First-principles data

* Y6CoZn5 (Immm): DFT (r2SCAN) resistivity times mean free path along worst axis 20.9 ×10⁻¹⁶ Ω m², spin polarisation of current 36 %
* CrFe5Al6 (Cmmm): DFT (r2SCAN) resistivity times mean free path along worst axis 21.0 ×10⁻¹⁶ Ω m², spin polarisation of current 8 %
* YNiPt (P-62m): DFT (r2SCAN) resistivity times mean free path along worst axis 28.8 ×10⁻¹⁶ Ω m²
* Ca12Cu5In (Immm): DFT (r2SCAN) resistivity times mean free path along worst axis 40.0 ×10⁻¹⁶ Ω m²
* La4RhPSe2 (P2/m): r²SCAN+rVV10 resistivity times mean free path along worst axis 51.6 ×10⁻¹⁶ Ω m²
* Ba2Mg7 (R-3m): DFT (r2SCAN) resistivity times mean free path along worst axis 28.1 ×10⁻¹⁶ Ω m²
* CoRh2Ir9 (P4/mmm): DFT (r2SCAN) resistivity times mean free path along worst axis 9.54 ×10⁻¹⁶ Ω m²
* Y3Pd2Ag (P4/mmm): DFT (r2SCAN) resistivity times mean free path along worst axis 14.1 ×10⁻¹⁶ Ω m²
* Y4GaPS2 (P2/m): DFT (r2SCAN) resistivity times mean free path along worst axis 44.1 ×10⁻¹⁶ Ω m²
* Ta4V2C3As3 (C2/c): DFT (r2SCAN) resistivity times mean free path along worst axis 27.0 ×10⁻¹⁶ Ω m²
* Hf6NbAl5 (Cmmm): DFT (r2SCAN) resistivity times mean free path along worst axis 27.1 ×10⁻¹⁶ Ω m²
* LaNi2Au (Pmma): DFT (r2SCAN) resistivity times mean free path along worst axis 20.6 ×10⁻¹⁶ Ω m²